First-principles data

LuAgSn (0001) [No. 189], terminated by Ag3Sn2 over Lu3Sn by DFT (r2SCAN) -> work function φ 4.78 eV
La2C2Te (101) [No. 15] by r²SCAN+rVV10 -> work function φ 2.82 eV